First-principles data

We ran the study of adsorption in HSE06+D4 (starting from r2SCAN's structures) on an orthorhombic PtCuAsS2(130) slab (space group Cmc21) and found that its adsorption energy of S by HSE06+D4 is -0.38 eV.